rock-salt AgF | r2SCAN+D3 | formation energy: -1.1 eV per atom; vs observed: formation enthalpy -48.5 kcal/mol (NaCl type, 298 K)
Eu6O12Os (R-3) | r²SCAN | formation energy: -2.8 eV per atom
CoFeGeV (F-43m) | r²SCAN | formation energy: -0.2 eV per atom
six-layer hexagonal BaO3Ru | TM (remark: doubtful: it includes the strain energy of another functional's geometry) | formation energy: -1.9 eV per atom
AlC2Cr4Ga (P-6m2) | r²SCAN | formation energy: -0.1 eV per atom
AuLaSn (P63/mmc) | r²SCAN | formation energy: -0.9 eV per atom
S2Si (Fdd2) | rSCAN (remark: doubtful: it includes the strain energy of another functional's geometry) | formation energy: -0.8 eV per atom; vs observed: S2Si (Ibam): formation enthalpy -250.6 kJ/mol (298 K)
ErFe6Al6 (Immm) | r²SCAN | formation energy: -0.3 eV per atom
K2Mo2O7 (P-1) | r2SCANh | formation energy: -2.2 eV per atom
defect chalcopyrite Ga2S4Zn (I-4) | GGA-PBE | formation energy: -0.7 eV per atom
Sc2PtCu2 (I4/mmm) | r2SCAN+rVV10 | formation energy: -0.7 eV per atom
ErNbO4 (C2/c) | r²SCAN | formation energy: -3.5 eV per atom